Calculated properties

r2SCAN meta-GGA predicts that rhombohedral AgNiTe2 (space group R-3m, #166) has a bare plasma frequency ω_pl of 5.38 eV, a root-mean-square Fermi velocity of 6.88 ×10⁵ m/s, a ρ_0λ product of 12.6 ×10⁻¹⁶ Ω m², a ħω_p,min of 4.58 eV, a max. plasma freq. of 5.74 eV and a resistivity scaling figure of merit ρλ for the best axis of 11.1 ×10⁻¹⁶ Ω m².

r2SCAN meta-GGA predicts that orthorhombic Ga2SnTi3 (space group Cmmm, #65) has a bare plasma frequency ω_pl of 3.95 eV, a root-mean-square Fermi velocity of 4.44 ×10⁵ m/s, a ρ_0λ product of 15.5 ×10⁻¹⁶ Ω m², a ħω_p,min of 3.05 eV, a max. plasma freq. of 4.41 eV and a resistivity scaling figure of merit ρλ for the best axis of 12.8 ×10⁻¹⁶ Ω m².

r2SCAN meta-GGA predicts that Mg5Rh4Ga2 (space group P-1) has a bare plasma frequency ω_pl of 4.50 eV, a root-mean-square Fermi velocity of 7.05 ×10⁵ m/s, a ρ_0λ product of 17.8 ×10⁻¹⁶ Ω m², a ħω_p,min of 3.76 eV, a max. plasma freq. of 5.36 eV and a resistivity scaling figure of merit ρλ for the best axis of 13.2 ×10⁻¹⁶ Ω m².

r2SCAN meta-GGA predicts that tetragonal Ga2PdRhSr (space group I-4m2, #119) has a bare plasma frequency ω_pl of 4.53 eV, a root-mean-square Fermi velocity of 6.27 ×10⁵ m/s, a ρ_0λ product of 16.6 ×10⁻¹⁶ Ω m², a ħω_p,min of 4.03 eV, a max. plasma freq. of 5.41 eV and a resistivity scaling figure of merit ρλ for the best axis of 13.0 ×10⁻¹⁶ Ω m².

r2SCAN meta-GGA predicts that orthorhombic Ga3Nb12Sn (space group Pmmm, #47) has a bare plasma frequency ω_pl of 3.07 eV, a root-mean-square Fermi velocity of 2.18 ×10⁵ m/s, a ρ_0λ product of 12.5 ×10⁻¹⁶ Ω m², a ħω_p,min of 2.98 eV, a max. plasma freq. of 3.13 eV and a resistivity scaling figure of merit ρλ for the best axis of 12.0 ×10⁻¹⁶ Ω m².

r2SCAN meta-GGA gives orthorhombic Mo15Ti (space group Cmmm, #65) a bare plasma frequency ω_pl of 7.30 eV, a root-mean-square Fermi velocity of 7.95 ×10⁵ m/s, a ρ_0λ product of 7.80 ×10⁻¹⁶ Ω m², a ħω_p,min of 6.96 eV, a max. plasma freq. of 7.49 eV and a resistivity scaling figure of merit ρλ for the best axis of 7.44 ×10⁻¹⁶ Ω m².

r2SCAN meta-GGA gives tetragonal As3InIr4La2 (space group P-4m2, #115) a bare plasma frequency ω_pl of 3.37 eV, a root-mean-square Fermi velocity of 4.08 ×10⁵ m/s, a ρ_0λ product of 18.4 ×10⁻¹⁶ Ω m², a ħω_p,min of 2.99 eV, a max. plasma freq. of 3.54 eV and a resistivity scaling figure of merit ρλ for the best axis of 17.0 ×10⁻¹⁶ Ω m².

r2SCAN meta-GGA gives orthorhombic PtRhZr2 (space group Amm2, #38) a bare plasma frequency ω_pl of 4.28 eV, a root-mean-square Fermi velocity of 4.22 ×10⁵ m/s, a ρ_0λ product of 12.2 ×10⁻¹⁶ Ω m², a ħω_p,min of 3.76 eV, a max. plasma freq. of 4.55 eV and a resistivity scaling figure of merit ρλ for the best axis of 10.9 ×10⁻¹⁶ Ω m².